Simulation summary

1. NiMnO2 in P3m1: DFT (r2SCAN) volume of the conventional unit cell 42.92 Å³, number of atoms in the cell 4, volume per atom 10.73 Å³
2. NaCaAs in Pnma: r²SCAN+rVV10 volume of the conventional unit cell (Z = 4) 289.4 Å³
3. WRh2Al in P4/mmm: hybrid DFT (HSE06) volume of the conventional unit cell (Z = 1) 54.87 Å³, volume per atom 13.72 Å³
4. GaAl3O6 in R3: DFT (r2SCAN) volume of the conventional unit cell (hexagonal axes) 263.2 Å³, number of atoms in the cell 30
5. NbSTe in R3m: rev-vdW-DF2 volume of the conventional unit cell (hexagonal axes, Z = 3) 212.2 Å³
6. C14H8Cl2CuO4 in P2_1/c: r²SCAN+rVV10 volume of the conventional unit cell 612.5 Å³, number of atoms in the cell 58
7. NaLiTaNbS6 in R3: DFT-PBEsol volume of the conventional unit cell (hexagonal axes) 619.0 Å³, number of atoms in the cell 30, volume per atom 20.63 Å³
8. Ti5Mo3 in P4/mmm: PET-MAD-S 1.6 (machine-learned potential) volume of the conventional unit cell 131.4 Å³, number of atoms in the cell 8
9. C14H14N4O4 in P-1: r²SCAN+rVV10 volume of the conventional unit cell (Z = 1) 324.6 Å³
10. ZrNiGe2Si2 in F222: DFT-PBE volume of the conventional unit cell 381.6 Å³, number of atoms in the cell 24
11. GeO2 in I4_1/amd: DFT (LDA) volume of the conventional unit cell 121.5 Å³, number of atoms in the cell 12
12. Mg2NiAg in Fm-3m: DFT (LDA) volume of the conventional unit cell (Z = 4) 244.0 Å³
13. Na2UGeO6 in P42/m: r²SCAN+rVV10 volume of the conventional unit cell (Z = 2) 275.0 Å³
14. (NH4)2Cd3(SO4)3(OH)2·2H2O in Cmc21: r²SCAN+rVV10 volume of the conventional unit cell (Z = 4) 1461 Å³
15. InBi in Immm: DFT (LDA) volume of the conventional unit cell (4 atoms) 113.4 Å³
16. Hf6PdRhCo2Cu2Al6 in P-6: DFT-PBEsol volume of the conventional unit cell (18 atoms) 285.1 Å³
17. NaCaHf2Ta4O12 in Pmmm: r²SCANh volume of the conventional unit cell (Z = 2) 488.0 Å³
18. V5Cr4 in I4/mmm: DFT (r2SCAN) volume of the conventional unit cell 221.0 Å³, number of atoms in the cell 18
19. Ba2TaTiO6 in P4/mmm: DFT-PBEsol volume of the conventional unit cell 130.9 Å³, number of formula units Z 1
20. Ge3Si7 in Imm2: Tersoff (force field) volume of the conventional unit cell 415.3 Å³, number of atoms in the cell 20
21. BaPtIrGe2 in I-4m2: optB88-vdW volume of the conventional unit cell 221.0 Å³, number of atoms in the cell 10
22. LaAgO2 in P6_3/mmc: hybrid DFT (HSE06) volume of the conventional unit cell (8 atoms) 155.1 Å³, volume per atom 19.38 Å³
23. NbWCo9Cu in R3m: SevenNet-0 (machine-learned potential) volume of the conventional unit cell (hexagonal axes) 427.8 Å³, number of atoms in the cell 36
24. Hg2SnSe4 in I-42m: hybrid DFT (HSE06) volume of the conventional unit cell 424.2 Å³, number of formula units Z 2
25. Zr3Nb2Ga3B in P6_3/mcm: DFT (r2SCAN) volume of the conventional unit cell 308.2 Å³, number of atoms in the cell 18, volume per atom 17.12 Å³
26. Rb2ZrO3 in C2/m: DFT (r2SCAN) volume of the conventional unit cell 408.5 Å³, number of atoms in the cell 24
27. Ag7Al in Fm-3m: vdW-DF3-opt1 volume of the conventional unit cell (Z = 4) 535.5 Å³, volume per atom 16.74 Å³
28. Mo3Mn in Cmmm: hybrid DFT (HSE06) (remark: doubtful) volume of the conventional unit cell (8 atoms) 123.6 Å³
29. Sr2ScTaO6 in P4/mmm: SevenNet-l3i5+D3(BJ) (machine-learned potential) volume of the conventional unit cell 134.2 Å³, number of atoms in the cell 10
30. Hf8Ni21 in P-1: DFT (r2SCAN) volume of the conventional unit cell 377.3 Å³, number of formula units Z 1
31. Be3Mg5S6Se2 in P3m1: MACE-MPA-0 (machine-learned potential) volume of the conventional unit cell (Z = 1) 331.5 Å³
32. MgHgSe2 in R3m: PET-OMat-S (machine-learned potential) volume of the conventional unit cell (hexagonal axes) 345.7 Å³, number of atoms in the cell 12